First-principles data

crystal & functional & remark & result \\
\hline
tetragonal MgF$_{2}$(100)/fluorite CaF$_{2}$(110) interface & r²SCAN+rVV10 with HSE06 band edges & - & VBO (MgF$_{2}$ − CaF$_{2}$) 0.639 eV; CBO (MgF$_{2}$ − CaF$_{2}$) 0.778 eV \\
tetragonal BaO$_{2}$(001)/hexagonal CaP(10$\bar{1}$0) interface & r²SCAN+rVV10 with HSE06 band edges & - & VBO (BaO$_{2}$ − CaP) -2.39 eV; CBO (BaO$_{2}$ − CaP) 0.44 eV \\
Pnma GdAlO3(100) on Pnma Na2S5(011) & r²SCAN+rVV10 with HSE06 band edges & 4f levels left out & VBO (GdAlO$_{3}$ − Na$_{2}$S$_{5}$) -1.47 eV; CBO (GdAlO$_{3}$ − Na$_{2}$S$_{5}$) 2.58 eV \\
zinc-blende ZnTe(110)/tetragonal CuGaTe$_{2}$(110) interface & r²SCAN+rVV10 & - & VBO (ZnTe − CuGaTe$_{2}$) -0.55 eV \\
cubic GaAs(110)/tetragonal Ga$_{2}$AsP(100) [zincblende (110)] interface, lattice match 3 & r²SCAN+rVV10 & this method missed its lab check & VBO (GaAs − Ga$_{2}$AsP) 0.13 eV; CBO (GaAs − Ga$_{2}$AsP) -0.33 eV \\
P41212 SiO2(101) on P-3m1 BaMg2Sb2(0001) & r²SCAN+rVV10 with HSE06 band edges & - & VBO (SiO$_{2}$ − BaMg$_{2}$Sb$_{2}$) -4.59 eV; CBO (SiO$_{2}$ − BaMg$_{2}$Sb$_{2}$) 1.80 eV \\
SiO$_{2}$(110) [I$\bar{4}$2d]/orthorhombic PbCl$_{2}$(001) interface & r²SCAN+rVV10 with HSE06 band edges & - & VBO (SiO$_{2}$ − PbCl$_{2}$) -1.88 eV \\
orthorhombic Cs$_{2}$P$_{3}$(111)/paraelectric BaAl$_{2}$O$_{4}$(0001) interface & r²SCAN+rVV10 with HSE06 band edges & - & VBO (Cs$_{2}$P$_{3}$ − BaAl$_{2}$O$_{4}$) 3.38 eV; CBO (Cs$_{2}$P$_{3}$ − BaAl$_{2}$O$_{4}$) -0.87 eV \\
tetragonal HfO$_{2}$(101)/rhombohedral Bi$_{2}$Se$_{3}$(0001) interface & r²SCAN+rVV10 with HSE06 band edges & - & VBO (HfO$_{2}$ − Bi$_{2}$Se$_{3}$) -2.40 eV \\
orthorhombic AlInN$_{2}$(010) [wurtzite (10-10)]/trigonal SiO$_{2}$(10$\bar{1}$0) interface & r²SCAN+rVV10 with HSE06 band edges & - & VBO (AlInN$_{2}$ − SiO$_{2}$) 2.41 eV; CBO (AlInN$_{2}$ − SiO$_{2}$) -2.94 eV \\
tetragonal CdZnTe$_{2}$(112) [zincblende (110)]/cubic CdSe(110) interface, lattice match 2 & r²SCAN+rVV10 with HSE06 band edges & not checked against measurements & VBO (CdZnTe$_{2}$ − CdSe) 0.85 eV; CBO (CdZnTe$_{2}$ − CdSe) 0.99 eV \\
P21/c ZrO2(110) on C2/m In2Si2O7(110) & r²SCAN+rVV10 with HSE06 band edges & - & VBO (ZrO$_{2}$ − In$_{2}$Si$_{2}$O$_{7}$) 0.628 eV; CBO (ZrO$_{2}$ − In$_{2}$Si$_{2}$O$_{7}$) 1.05 eV \\
C2221 Y3TaO7(110) on Fm-3m PbS(111) & r²SCAN+rVV10 with HSE06 band edges & - & VBO (Y$_{3}$TaO$_{7}$ − PbS) -2.92 eV \\
tetragonal ZnSnP$_{2}$(101)/tetragonal ZnSiAs$_{2}$(101) interface, lattice match 2 & r²SCAN+rVV10 with HSE06 band edges & not checked against measurements & VBO (ZnSnP$_{2}$ − ZnSiAs$_{2}$) -0.23 eV; CBO (ZnSnP$_{2}$ − ZnSiAs$_{2}$) -0.20 eV \\
cubic Na$_{2}$S(111)/trigonal CaI$_{2}$(0001) interface & r²SCAN+rVV10 with HSE06 band edges & - & VBO (Na$_{2}$S − CaI$_{2}$) 2.29 eV; CBO (Na$_{2}$S − CaI$_{2}$) 1.59 eV \\
I41/a HfGeO4(001) on I-42m Zr3GeO8(001) & r²SCAN+rVV10 with HSE06 band edges & - & VBO (HfGeO$_{4}$ − Zr$_{3}$GeO$_{8}$) -0.236 eV; CBO (HfGeO$_{4}$ − Zr$_{3}$GeO$_{8}$) 0.292 eV \\
cubic AlAs(110)/trirutile Bi$_{2}$MgO$_{6}$(110) interface & r²SCAN+rVV10 with HSE06 band edges & - & VBO (AlAs − Bi$_{2}$MgO$_{6}$) 1.56 eV; CBO (AlAs − Bi$_{2}$MgO$_{6}$) 2.48 eV \\
trigonal SiO$_{2}$(10$\bar{1}$0)/tetragonal CuInSe$_{2}$(101) interface & r²SCAN+rVV10 with HSE06 band edges & - & VBO (SiO$_{2}$ − CuInSe$_{2}$) -3.50 eV; CBO (SiO$_{2}$ − CuInSe$_{2}$) 3.63 eV \\
cubic KTaO$_{3}$(110)/rhombohedral BaTiO$_{3}$(11$\bar{2}$0) interface & r²SCAN+rVV10 with HSE06 band edges & - & VBO (KTaO$_{3}$ − BaTiO$_{3}$) -0.0439 eV; CBO (KTaO$_{3}$ − BaTiO$_{3}$) -0.281 eV \\
tetragonal ZnSnAs$_{2}$(110)/cubic GaSb(110) interface & HSE06 & not checked against measurements & VBO (ZnSnAs$_{2}$ − GaSb) -0.53 eV; CBO (ZnSnAs$_{2}$ − GaSb) -0.51 eV \\
cubic CaSe(100)/tetragonal LaCuOSe(100) interface & r²SCAN+rVV10 with HSE06 band edges & - & VBO (CaSe − LaCuOSe) -0.00814 eV; CBO (CaSe − LaCuOSe) 0.214 eV \\
cubic InSb(111)A/cubic HfO$_{2}$(111) interface & r²SCAN+rVV10 with HSE06 band edges & - & VBO (InSb − HfO$_{2}$) 4.19 eV; CBO (InSb − HfO$_{2}$) -1.16 eV \\
rhombohedral CuAlO$_{2}$(01$\bar{1}$2)/cubic CsBr(110) interface & r²SCAN+rVV10 with HSE06 band edges & - & VBO (CuAlO$_{2}$ − CsBr) 1.45 eV; CBO (CuAlO$_{2}$ − CsBr) -0.621 eV \\
tetragonal BaAu$_{2}$O$_{4}$(110)/cubic AlAs(110) interface & r²SCAN+rVV10 with HSE06 band edges & - & VBO (BaAu$_{2}$O$_{4}$ − AlAs) -1.17 eV; CBO (BaAu$_{2}$O$_{4}$ − AlAs) -0.15 eV \\
tetragonal Bi$_{2}$O$_{2}$Se(101)/trigonal SnSe$_{2}$(0001) interface & r²SCAN+rVV10 with HSE06 band edges & - & VBO (Bi$_{2}$O$_{2}$Se − SnSe$_{2}$) 0.73 eV \\
F-43m HfPdSn(110) on Fm-3m RaF2(110) & r²SCAN+rVV10 with HSE06 band edges & - & VBO (HfPdSn − RaF$_{2}$) 4.70 eV; CBO (HfPdSn − RaF$_{2}$) -2.52 eV \\
tetragonal SrHCl(001)/cubic Ge(100) interface & r²SCAN+rVV10 with HSE06 band edges & - & VBO (SrHCl − Ge) -1.79 eV; CBO (SrHCl − Ge) 2.58 eV \\
orthorhombic CaCl$_{2}$(010)/SnSe(100) [Pnma] interface, lattice match 2 & r²SCAN+rVV10 with HSE06 band edges & - & VBO (CaCl$_{2}$ − SnSe) -3.77 eV; CBO (CaCl$_{2}$ − SnSe) 2.30 eV \\
tetragonal Sr$_{2}$ZnN$_{2}$(001)/orthorhombic Na$_{3}$AgO$_{2}$(001) interface & r²SCAN+rVV10 with HSE06 band edges & - & VBO (Sr$_{2}$ZnN$_{2}$ − Na$_{3}$AgO$_{2}$) 1.98 eV; CBO (Sr$_{2}$ZnN$_{2}$ − Na$_{3}$AgO$_{2}$) 1.30 eV \\
tetragonal AgGaSe$_{2}$(110)/chalcopyrite MgGeP$_{2}$(110) interface & HSE06 & not checked against measurements & VBO (AgGaSe$_{2}$ − MgGeP$_{2}$) 0.06 eV; CBO (AgGaSe$_{2}$ − MgGeP$_{2}$) -0.62 eV \\
Pnma Sr2Ge(100) on P21/c La2SiO5(10-1) & r²SCAN+rVV10 with HSE06 band edges & - & VBO (Sr$_{2}$Ge − La$_{2}$SiO$_{5}$) 4.28 eV; CBO (Sr$_{2}$Ge − La$_{2}$SiO$_{5}$) -1.18 eV \\
P-3m1 HfSe2(0001) on R-3m RbLaS2(0001) & r²SCAN+rVV10 with HSE06 band edges & - & VBO (HfSe$_{2}$ − RbLaS$_{2}$) -0.37 eV; CBO (HfSe$_{2}$ − RbLaS$_{2}$) -2.80 eV \\